r2SCAN meta-GGA predicts that monoclinic NiSO$_4$·H$_2$O (space group C2/c, monoclinic) (remark: in its own antiferromagnetic order) has a total magnetic moment per formula unit of 0.00 μB.
DFT (PBEsol) predicts that orthorhombic CaLaAlSi$_2$ (space group Pnma, orthorhombic) has a total magnetic moment per formula unit of 0.00 μ_B.
r2SCAN meta-GGA gives monoclinic Nb$_4$V$_2$Ga$_3$N$_3$ (space group C2/c, monoclinic) a magnetic moment of 0.00 μB/formula unit.
AM05 predicts that tetragonal PdNi$_2$Al (space group P4/mmm, tetragonal) (remark: another spin order may be lower) has a total spin moment of 0.63 μB/formula unit.
PBE+U predicts that rhombohedral CdCr$_3$Mn$_4$O$_{12}$ (space group R$\bar{3}$, rhombohedral) (remark: another spin order may be lower) has a magnetic moment per formula unit of 24.0 μB.
HSE06 hybrid DFT predicts that rhombohedral SrRuPb$_2$O$_6$ (space group R$\bar{3}$, rhombohedral) (remark: another spin order may be lower) has a magnetic moment per formula unit of 2.0 μB.
DFT (PBE) predicts that hexagonal NaBeSb (space group P6$_3$/mmc, hexagonal) has a total spin moment of 0.00 μB per formula unit.
r2SCAN+U gives Sr2MnNbO6 (space group I4/m) a magnetic moment of 0.00 μB per formula unit.